[r2SCAN+rVV10] NaMn(SCN)3·3H2O (P-3): rms displacement at 298 K (Na, c) = 0.142 Å, rms displacement at 298 K (Na, perpendicular to c) = 0.206 Å, rms displacement at 298 K (Mn, c) = 0.160 Å, rms displacement at 298 K (Mn, perpendicular to c) = 0.143 Å, rms displacement at 298 K (C, c) = 0.157 Å, rms displacement at 298 K (C, perpendicular to c) = 0.146 Å
[r2SCAN+rVV10] tetragonal ZnSiAs2(110) grown on cubic BaF2(110): work of separation = 0.23 J/m², shortest distance across = 2.79 Å, interface dipole = 0.63 eV
[TPSS] Pd4Al7In (P-43m) (remark: doubtful: it includes the strain energy of another functional's geometry): formation energy = -0.47 eV per atom
[HSE06] Sr2CuF8 (No. 2): computed band gap = 2.92 eV
[HSE06] YTa3O6 (No. 189), temperature: 300: lattice thermal conductivity along c at 300 K by the Boltzmann equation in HSE06 = 13.87 W/(m K)
[HSE06 + spin-orbit coupling] Sr2AuN (No. 63), mobile electrons: highest power factor over relaxation time (300 K) = 26 ×10¹⁰ W/(m K² s), highest power factor over relaxation time (600 K) = 37 ×10¹⁰ W/(m K² s), highest power factor over relaxation time (900 K) = 34 ×10¹⁰ W/(m K² s)
[Stillinger-Weber (force field)] HgZn2CdTe4 (Pm): bulk modulus = 48 GPa
[r2SCAN+rVV10] C6O3N6 (No. 4): electron mass (normal to the bc plane) = 1.9 m_e, electron mass (along c) = 3.7 m_e, electron mass (along b) = 5.9 m_e
[r2SCAN] FeNiPt6 (No. 123): absorption of a small sphere in water (400 to 700 nm) = 10 μm²/μm³, absorption of a small sphere in water (700 to 1350 nm) = 2.8 μm²/μm³
[r2SCAN] ScHf5Rh6 (Cmmm): width of hyperbolic range = 0.00 eV, mean interband ε2 from 800 to 2500 nm = 14
[r2SCAN with HSE06 band edges] rhombohedral BTO (No. 160), Fe_i defect: emission width at 300 K (hole capture at charge +2) = 0.65 eV
[r2SCAN] GdTa3O9 (No. 11): electron effective mass = 1.10 electron masses
[r2SCAN+rVV10] Bi6TeO12 (R-3) (remark: without LO-TO splitting): highest zone-center phonon = 707 cm⁻¹
[r2SCAN+rVV10] cubic BaSe(100) grown on cubic Ge(111): work of separation = 0.757 J/m², shortest distance across = 2.58 Å, interface dipole = -1.89 eV
[r2SCAN+rVV10] hexagonal Ti5Si3(10-10) grown on rhombohedral GaF3(01-12): shortest distance across = 1.98 Å, interface dipole = -2.75 eV
[MACE-MPA-0 (machine-learned potential)] Mn3GeN2 (No. 194): formation energy = -0.21 eV per atom